First-principles data

At the r²SCAN level, AlZn4Ba5 [P4/mmm] shows a shear modulus of elasticity of 16.2 GPa, a tensile modulus of 39.6 GPa, a Poisson's ratio of 0.22, a volumetric mass density of 4.73 g/cm^3, a bulk modulus of 23.4 GPa and a universal anisotropy index A^U of 0.27. According to TASK, Ruddlesden-Popper distrontium titanate [I4/mmm] has a theoretical Eg^dir − Eg (TASK) of 0.14 eV. According to r²SCAN, ordered Cs0.75Rb0.25EuMo2O8 [C2] has a shear modulus of elasticity of 10 GPa and a tensile modulus of 28 GPa. At the r2SCAN+U level, perovskite holmium manganite shows a total magnetization excluding 4f moments of 4 μB per formula unit and a μ₀M (excl. 4f moments) of 0.83 T.